First-principles data

BiMn2Y5 [#140] / DFT (r2SCAN) / unit-cell volume: 868.5 Å³ / number of formula units Z: 4
Zr2Ge [P-62m] / DFT (r2SCAN) / unit-cell volume (Z = 3): 183.2 Å³
Ir2Ti2Eu [#139] / HSE12s / unit-cell volume (10 atoms): 197.9 Å³
ZnNiSrGe2 [#22] / hybrid DFT (HSE06) / unit-cell volume (20 atoms): 373.2 Å³
defect chalcopyrite HgIn2Te4 [I-4] / DFT (PBEsol) / unit-cell volume (Z = 2): 481.5 Å³
BeCo [Pm-3m] / DFT (PBEsol) / unit-cell volume: 16.88 Å³ / number of atoms in the cell: 2
antiperovskite InSc3N / rev-vdW-DF2 / unit-cell volume (5 atoms): 87.93 Å³
HfRh2Ge [#139] / DFT (r2SCAN) / unit-cell volume: 122.5 Å³ / number of formula units Z: 2